First-principles data

CuF6Pt [R-3, rhombohedral] by SevenNet-l3i5 (machine-learned potential) -> shear modulus (Hill average) 15.44 GPa, Young's modulus (Hill average) 39.64 GPa, elastic constant C11 43.61 GPa, elastic constant C12 13.66 GPa, elastic constant C13 27.30 GPa, elastic constant C33 67.83 GPa
Ti2CuNi3Al2 [P-4m2] by MACE-MPA-0 (machine-learned potential) -> shear modulus (Hill average) 56.31 GPa, Young's modulus (Hill average) 150.2 GPa, elastic constant C11 254.4 GPa, elastic constant C12 64.96 GPa, elastic constant C13 132.0 GPa, elastic constant C33 186.1 GPa
HfMo2Si4Zr3 [Imma, orthorhombic] by PET-OMat-S (machine-learned potential) -> shear modulus (Hill average) 108.1 GPa, Young's modulus (Hill average) 264.4 GPa, highest zone-centre vibration of the computed cell 442.1 cm⁻¹, energy relative to the Amm2 order 0.007 meV/atom, Poisson's ratio (Hill average) 0.222, longitudinal speed of sound in a polycrystal 6.415 km/s
N5Sc4Zr [Immm, orthorhombic] by PET-MAD-S 1.6 (machine-learned potential) -> shear modulus (Hill average) 169.7 GPa, Young's modulus (Hill average) 399.4 GPa, Poisson's ratio (Hill average) 0.177, longitudinal speed of sound in a polycrystal 9.348 km/s, transverse speed of sound in a polycrystal 5.856 km/s, elastic Debye temperature 852.0 K
HfIr3Ni3Zr [Pmmm, orthorhombic], 2 + 2 superlattice by MACE-MPA-0 (machine-learned potential) -> shear modulus (Hill average) 114.5 GPa, Young's modulus (Hill average) 292.4 GPa, Poisson's ratio (Hill average) 0.277, longitudinal speed of sound in a polycrystal 5.051 km/s, transverse speed of sound in a polycrystal 2.806 km/s, elastic Debye temperature 380.7 K
Zr2Ti2SnSb [I4mm] by PET-OMAD-S (machine-learned potential) -> shear modulus (Hill average) 37.84 GPa, Young's modulus (Hill average) 101.7 GPa, elastic constant C11 127.5 GPa, elastic constant C12 107.7 GPa, elastic constant C13 82.53 GPa, elastic constant C33 184.0 GPa
AlInN2O2Zn2 [Pc, monoclinic] by MACE-MPA-0 (machine-learned potential) -> shear modulus (Hill average) 55.36 GPa, Young's modulus (Hill average) 145.0 GPa, highest zone-centre vibration of the computed cell 690.9 cm⁻¹, energy of mixing from ZnAlNO and ZnInNO in the Pca21 structure 28.68 meV/atom, Poisson's ratio (Hill average) 0.309, longitudinal speed of sound in a polycrystal 6.086 km/s
Cs3RbNa2BiAs [P3m1] by MACE-MPA-0 (machine-learned potential) -> shear modulus (Hill average) 5.77 GPa, Young's modulus (Hill average) 14.51 GPa, elastic constant C11 21.47 GPa, elastic constant C12 10.08 GPa, elastic constant C13 6.40 GPa, elastic constant C33 10.15 GPa
BiHInTl [P3m1, trigonal] by DFT (LDA) -> shear modulus (Hill average) 18.24 GPa, Young's modulus (Hill average) 46.53 GPa, elastic constant C11 74.35 GPa, elastic constant C12 34.62 GPa, elastic constant C13 24.10 GPa, elastic constant C33 32.32 GPa
Ni4Pt3 [R3, rhombohedral] by EAM (force field) -> shear modulus (Hill average) 54.74 GPa, Young's modulus (Hill average) 150.8 GPa, elastic constant C11 300.3 GPa, elastic constant C12 169.9 GPa, elastic constant C13 150.5 GPa, elastic constant C33 309.7 GPa
Ca4MgTe5 [R-3m, rhombohedral] by PET-MAD-S 1.6 (machine-learned potential) -> shear modulus (Hill average) 26.19 GPa, Young's modulus (Hill average) 65.00 GPa, elastic constant C11 73.51 GPa, elastic constant C12 24.62 GPa, elastic constant C13 26.87 GPa, elastic constant C33 72.97 GPa
Al2B3N5 [Imm2, orthorhombic] by DFT-PBEsol -> shear modulus (Hill average) 195.2 GPa, Young's modulus (Hill average) 477.3 GPa, Poisson's ratio (Hill average) 0.223, Vickers hardness (empirical estimate) 29.47 GPa, longitudinal speed of sound in a polycrystal 12.62 km/s